DFT results

compound  space group  functional  remark  result
CsRb3Br6  No. 107  r²SCAN+rVV10  -  M_tot per f.u. 0.00 Bohr magnetons
Co2B6O9ClF2(NO3)  No. 146  r²SCAN+U+rVV10  the magnetic order is undecided  M_tot per f.u. 6.0 Bohr magnetons
Zr3B3N  No. 164  r2SCAN  the magnetic order is undecided  magnetic moment per formula unit 0.37 μB
Rb2MnVF6  No. 225  PBE  -  magnetic moment 2.0 μB/formula unit
Bi3SbS6  No. 26  r²SCAN+D4  -  total magnetic moment 0.00 μB per formula unit
Li2BeF4  I-42m  rev-vdW-DF2  -  total magnetic moment per formula unit 0.00 μB
Cs2AlH5  No. 123  B3LYP  -  total spin moment 0.00 μB per formula unit
CaYMnNbO6  No. 7  r2SCAN  -  net moment per formula unit 0.00 μB
Ba24Ca47Si3P46  No. 157  LAK  -  magnetic moment per formula unit 0.00 μB
CrS  No. 194  revTPSS  -  net magnetic moment 0.00 μB/formula unit
CdPtO3  No. 182  HSE06  -  net moment per formula unit 0.00 μB
MgZn3S4  No. 148  r2SCAN  -  magnetic moment 0.00 μB per formula unit
MnAg2Sn  No. 225  LDA  another spin order may be lower  total spin moment 4.06 μB per formula unit
BaSr2PbTe4  No. 47  r²SCAN+rVV10  -  magnetic moment 0.00 μB/formula unit
NiPdGaF6  No. 15  r²SCAN+U  -  total magnetic moment per formula unit 0.00 μB
RaCrSe3  No. 62  PBEsol  -  net moment per formula unit 0.00 μB
HfO(NO3)2  No. 15  r²SCAN+rVV10  -  magnetic moment 0.00 μB per formula unit
Cr2(CN2)3  C2/m  r²SCAN+rVV10  -  net moment 0.00 μB/formula unit
UGaGe2  No. 123  r2SCAN  -  total magnetic moment 0.00 μB/formula unit
MnTe  No. 194  PBEsol  not the ground state  total moment μ_tot 3.81 μB per formula unit
NiS  No. 225  r²SCAN+rVV10  -  magnetic moment 0.00 μB/formula unit
VPd9Ga2  P4/mmm  r2SCAN  -  magnetic moment 0.00 μB per formula unit
cubic perovskite SrCoO3  Pm-3m  r2SCAN  -  total spin moment 3.02 μB/formula unit
Cu2ZnSiSe4  No. 7  r2SCAN  -  total magnetic moment per formula unit 0.00 μB
CoNi  R-3m  r²SCAN+SOC  -  total spin moment per formula unit 2.47 μB
BaMg2Ga2N4  No. 83  HSE06  -  magnetic moment 0.00 μB per formula unit
C15 RbBi2  -  r²SCAN+rVV10  -  magnetic moment 0.00 μB/formula unit
CuZn2F8  No. 12  r2SCAN  -  total magnetic moment 1.00 μB/formula unit
Zn2NiRe2TeO14  No. 163  HSEsol  -  total magnetic moment 0.00 μB per formula unit
Sc2CF  No. 166  PBEsol  -  total moment μ_tot 0.00 μB per formula unit
LaPd2Si  No. 63  r2SCAN  -  total spin moment 0.00 μB/formula unit
Be2InSi2N5  No. 186  r2SCAN  -  magnetic moment per formula unit 0.00 μB